Calculated properties

According to r²SCAN, monoclinic Ag2SiS3 in Cc, monoclinic (-2% [010] uniaxial strain) has a static dielectric constant κ of 9.1.
At the r²SCAN level, tetragonal Ca2CuAl4Ge2 in I4/mmm, tetragonal shows a 11 component of the elastic stiffness tensor in Voigt notation of 121 GPa, a 12 component of the elastic stiffness tensor in Voigt notation of 50.5 GPa, a 13 component of the elastic stiffness tensor in Voigt notation of 35.4 GPa, a 33 component of the elastic stiffness tensor in Voigt notation of 133 GPa, a 44 component of the elastic stiffness tensor in Voigt notation of 45.2 GPa and a 66 component of the elastic stiffness tensor in Voigt notation of 46.4 GPa.
At the r2SCAN+rVV10 level, RuAs in Pnma shows a magnetic moment of 0.00 μB/atom.
According to r2SCAN with HSE06 band edges, Mn on Al's site in AgAlGe2O6 in C2/c (remark: further charges may be stable) has a zero-phonon line for hole capture in charge state -1 of 1.97 eV.